r2SCAN+U+rVV10 run on trigonal Tl3SrMn2Cl9 (space group P-3m1, trigonal) finished: separation of the two highest valence bands in the VBM spin channel = 0.00 eV
BLYP run on beta-MnS (space group F-43m) (remark: in its own antiferromagnetic order) finished: magnetic moment = 0.00 μB/atom
r2SCAN run on cubic Ag7Ge (space group Fm-3m, cubic) finished: Fermi-level DOS projected onto Ag 4d orbitals (per eV per Ag atom) = 0.044, Fermi-level DOS projected onto Ge 4s orbitals (per eV per Ge atom) = 0.084, Fermi-level DOS projected onto Ge 4p orbitals (per eV per Ge atom) = 0.57
PBEsol run on La3ScZn4 (space group P4/mmm), (110) surface, 7.4 Å film finished: calculated E_g = 0.00 eV
r2SCAN run on Ca2PtSn3 (space group Cm) finished: average interband ε₂ between 800 and 2500 nm = 31
r2SCAN run on cubic Y2Tc2O7 (space group Fd-3m, cubic) finished: mean atomic volume = 12.1 Å3/atom
r2SCAN run on cubic V6PdSn (space group Pm-3, cubic) finished: abs(C_Q) for Pd = 34.7 MHz, highest-frequency Pd NQR line = 10.4 MHz, main component V_zz of the EFG tensor at Sn = 1.49 ×10²¹ V/m², η_Q(Sn) = 0.00
r2SCAN + SOC run on monoclinic Zn2Ge2As3P (space group C2, monoclinic), conduction-band electrons (remark: The undoped crystal's own electrons and holes change the coefficient by 10 μV/K or more up to 10¹⁸ per cm³ at 900 K, and the second set's often at heavier doping and lower temperature too. Those values hang on the gap, and on giving electrons and holes the same relaxation time. r2SCAN usually makes a gap too narrow. HSE06 gives these bands a gap of 1.30 eV) finished: Seebeck coefficient at 300 K and a carrier concentration of 1e+18 cm⁻³ = -237 μV/K, Seebeck coefficient at 300 K and a carrier concentration of 1e+19 cm⁻³ = -164 μV/K, Seebeck coefficient at 300 K and a carrier concentration of 1e+20 cm⁻³ = -93 μV/K, Seebeck coefficient at 300 K and a carrier concentration of 1e+21 cm⁻³ = -40 μV/K
r2SCAN run on monoclinic Na2Cu(AsO4)(CO3) (space group P21/m, monoclinic) finished: abs(C_Q) for Cu = 17.5 MHz, highest-frequency Cu NQR line = 9.28 MHz, main component V_zz of the EFG tensor at C = 2.94 ×10²¹ V/m², η_Q(C) = 0.33, main component V_zz of the EFG tensor at As = 1.26 ×10²¹ V/m², η_Q(As) = 0.16
PBEsol run on CaCuAs (space group P63/mmc) finished: ΔE_f = -0.83 eV atom⁻¹
r2SCAN run on La6Mg23As (space group Fm-3m) finished: ħω_p (intraband, unscreened) = 2.04 eV, lowest plasmon excitation energy = 10.73 eV, localised surface plasmon Q factor (−ε_1/ε_2) for 633 nm light = 0.74, solar energy absorption of an opaque layer = 33 %, T_vis of a 10 nm film = 27 %, average interband ε₂ between 800 and 2500 nm = 52
r2SCAN run on LiGaGeO4 (space group R-3) finished: hole effective mass in the ab plane = 7.8 m_e, hole effective mass along c = 20 m_e
vdW-DF-cx run on monoclinic GeSb4S7 (space group C2/m, monoclinic) finished: ΔE_f = -0.28 eV atom⁻¹
r2SCAN run on K2Li14Zr3O14 (space group Immm) finished: B = 88.1 GPa
optB86b-vdW run on rhombohedral Ta5Cr2 (space group R-3m, rhombohedral), (0001) biaxial strain, ε = +0.75% finished: mean density of states in a window of roughly ±0.2 eV centred on E_F = 1.071 states/eV per atom
HSE06 run on monoclinic KBa2AcO4 (space group P2/m, monoclinic) finished: calculated E_g = 3.16 eV
HSE06 run on orthorhombic Na5SrNbP4 (space group Cmc21, orthorhombic) finished: calculated direct gap E_g^dir = 2.18 eV, D_calc = 2.52 g/cm³, E_compound − E_competing phases = -1 meV atom⁻¹
r2SCAN run on monoclinic La6CoPd2 (space group P21/c, monoclinic) (remark: metallic, and in good metals electrons carry most of the heat) finished: bulk modulus divided by modulus of rigidity = 2.93, speed of sound (longitudinal) = 2.70 km/s, v_t = 1.31 km/s, average elastic wave velocity v_m = 1.47 km/s, Debye characteristic temperature = 140 K, minimum lattice thermal conductivity κ_min = 0.30 W m-1 K-1
r2SCAN+rVV10 run on Mg2Ga2WO4(OH)2Se2 (space group P3m1) finished: bulk modulus K = 60 GPa
r2SCAN run on orthorhombic Pd2Ag5Al (space group Pbam, orthorhombic) finished: Im ε_inter at ħω = 0.5 eV = 130, Im ε_inter at ħω = 0.75 eV = 69, Im ε_inter at ħω = 1 eV = 38, Im ε_inter at ħω = 1.25 eV = 24, Im ε_inter at ħω = 1.5 eV = 14, Im ε_inter at ħω = 2 eV = 7.0
r2SCAN run on trigonal Ti2V4W3(10-10) slab (space group P-3m1, trigonal), 11.3 Å slab finished: average nearest-neighbor distance = 2.575 Å, vertical distance between the film's topmost and bottommost nuclei = 10.17 Å, shortest interatomic distance = 2.438 Å
r2SCAN run on hexagonal Sc6CuSe2 (space group P-62m, hexagonal) finished: Sc 3d orbital occupancy per atom = 2.0, barycentre of the filled part of the Sc 3d band referenced to the Fermi energy = -1.39 eV, Cu 3d orbital occupancy per atom = 9.6, barycentre of the filled part of the Cu 3d band referenced to the Fermi energy = -3.70 eV, Se 4p orbital occupancy per atom = 4.7, barycentre of the filled part of the Se 4p band referenced to the Fermi energy = -5.08 eV
r2SCAN shifted to the HSE06 gap run on monoclinic Na2YBiS4 (space group P2/m, monoclinic) finished: index of refraction at 589 nm almost perpendicular to the ab-plane = 2.56, b-axis refractive index at 589 nm = 2.80, refractive index at 589 nm in a direction 5° from the a axis = 2.80
r2SCAN+rVV10 shifted to the HSE06 gap run on C6H5BrN2O2 (space group Pna21) finished: refractive index extrapolated to infinite wavelength = 1.96, high-frequency dielectric constant ε_∞ = 3.84, real refractive index (589 nm) = 2.13, birefringence in the long-wavelength limit = 0.528, birefringence at a wavelength of 589 nm = 0.711, Abbe value = 4.7